Computed values

Fe₅Si₄Y₂ [No. 69] by DFT (r2SCAN) → average net Bader charge per Y atom 1.71 e, average net Bader charge per Fe atom -0.31 e, average net Bader charge per Si atom -0.47 e
LiN₂V [No. 33] by DFT (r2SCAN) → lowest antisite pair formation energy 2.29 eV